| crystal | symmetry | method | real relative permittivity (n² − k²) at 633 nm | imaginary part of the dielectric function at 633 nm |
|---|---|---|---|---|
| Co₂SnP | #59 | r2SCAN | 0.87 | 17 |
| Ba₂Mg₄In₃Ga | #115 | r2SCAN | -2.0 | 14 |
| CaCuGe₃ | #12 | r2SCAN | 0.20 | 21 |
| SrCa₂Pd₇B₂ | #166 | r2SCAN | -2.4 | 17 |
| MnGeON | #129 | r2SCAN+rVV10 | 9.8 | 3.2 |
| Sc₅SbSe₅ | #12 | r2SCAN | 7.0 | 3.5 |
| ScGaSi | Cmcm | r2SCAN | 0.72 | 22 |
| Te | C2/m | r2SCAN+rVV10 | -36 | 9.9 |
| Ca₅Ga | #123 | r2SCAN | -8.7 | 5.1 |
| PuS | #166 | r2SCAN | -2.3 | 14 |
| Ca₂PdIn₆ | #164 | r2SCAN | -14 | 14 |
| CaYMg₂Au₄ | #123 | r2SCAN | -13 | 6.2 |